{"compound": "intermetallic Ta3Mo5", "space_group": "I4mm", "method": "GGA-PBEsol", "ΔE_f [eV/atom]": -0.13}
{"compound": "NaAc3Se4", "space_group": "Cmmm", "method": "r2SCAN+rVV10", "ΔE_f [eV/atom]": -2.08}
{"compound": "magnesium zinc aluminum oxide MgZn2Al2O6", "space_group": "R3m", "method": "optB88-vdW", "ΔE_f [eV/atom]": -2.72}
{"compound": "Cd6 Se5 Te1", "space_group": "Cm", "method": "r²SCAN", "ΔE_f [eV/atom]": -0.72}
{"compound": "rubidium manganese chloride Rb3Mn2Cl7", "space_group": "I4/mmm", "method": "r2SCAN+U+rVV10", "ΔE_f [eV/atom]": -1.99}
{"compound": "nickel silver antimonide Ni4AgSb", "space_group": "C2/m", "method": "SOGGA11", "ΔE_f [eV/atom]": -0.02}
{"compound": "hafnium palladium nitride Hf2PdN", "space_group": "Cmcm", "method": "r2SCAN+D3(BJ)", "remark": "doubtful: it includes the strain energy of another functional's geometry", "ΔE_f [eV/atom]": -1.30}
{"compound": "Ge3 Si1", "space_group": "P3m1", "method": "PET-MAD-S 1.6 (machine-learned potential)", "ΔE_f [eV/atom]": 0.02}
{"compound": "Al2 As1 Ca1 Ir2 O6 Sb1 Sr3", "space_group": "P4mm", "method": "r²SCAN", "ΔE_f [eV/atom]": -2.38}
{"compound": "PbNiF6", "space_group": "R-3", "method": "r2SCAN+U", "ΔE_f [eV/atom]": -2.19}
{"compound": "Nb31 S4 Se4", "space_group": "C2/m", "method": "r²SCAN", "ΔE_f [eV/atom]": -0.43}
{"compound": "intermetallic LiTiPtGa", "space_group": "I-4m2", "method": "HSE", "ΔE_f [eV/atom]": -0.61}